First-principles data

Cu2In2Te3S in C2, In on Cu's site / HSE06 (remark: further charges may be stable) / charge-state transition level (2+/0) referenced to the VBM: 0.84 eV / charge-state transition level (2+/0) under the CBM: 0.15 eV
Fe1 Ru4 V5 in P4/mmm, tetragonal / r²SCAN / net spin moment: 0.11 Bohr magnetons per atom